DFT results

* Ti5VP6O24 in P1, triclinic: r²SCAN+U shifted to the HSE06 gap calculated onset above band gap 0.00 eV, onset of direct absorption at 10 per μm 1.54 eV, efficiency of an ideal solar cell 0.5 μm thick by direct absorption 22.1 %
* Ta2ScBa3O9 in P-3m1, trigonal: r2SCAN states at Fermi level with spin-orbit coupling 0.22 per eV per atom
* Cr3AlO6 in P-3m1, trigonal: r²SCAN+U nearest neighbours (Al–O) 1.79 Å, nearest neighbours (Cr–O) 1.89 Å
* In4Se3 in Pnnm, orthorhombic: r²SCAN+SOC (remark: The undoped crystal's own electrons and holes change the coefficient by 10 μV/K or more up to 10¹⁸ per cm³ at 600 K and up to 10¹⁹ at 900 K, and the second set's often at heavier doping and lower temperature too. Those values, of which some even have their sign reversed, hang on the gap, and on giving electrons and holes the same relaxation time. r2SCAN usually makes a gap too narrow. HSE06 gives these bands a gap of 0.59 eV) undoped conductivity over relaxation time (300 K) 0.00040 ×10¹⁸ per Ω m s, undoped conductivity over relaxation time (600 K) 0.054 ×10¹⁸ per Ω m s, undoped conductivity over relaxation time (900 K) 0.37 ×10¹⁸ per Ω m s
* Sc2Cu3 in Fdd2: r2SCAN bulk modulus 101 GPa
* Ir2EuGe2 in I4/mmm, tetragonal: PBEsol+SOC density of states within about 0.2 eV of the Fermi level 1.095 states/eV per atom, largest spin moment on one atom 6.423 μB, largest orbital moment on one atom, in size 0.383 μB
* Au2Cu3Ti in Cmcm, orthorhombic: r2SCAN energy of formation -0.22 eV/atom
* film of TiSi2(010) (Cmcm) on cubic TiCoSb(110): r²SCAN+rVV10 shortest distance across 2.46 Å, interface dipole 0.30 eV